First-principles data

## BaCH$_4$(100) surface (Pnma, No. 62)
DFT (r2SCAN) results
surface ionisation energy: 5.1 eV

## Si$_2$CN$_4$(100) surface (Aea2, No. 41), terminated by N over Si, from the bulk band edges
DFT (r2SCAN) results
surface ionisation energy: 7.1 eV

## Cd$_2$BeSeTe$_2$(100) surface (Imm2, No. 44), thickness t = 8.4 Å
DFT (r2SCAN) results
surface ionisation energy: 5.4 eV

## BSe, two-dimensional structure, bilayer, parallel stacking, Se over B
mBEEF results
ionisation energy: 5.9 eV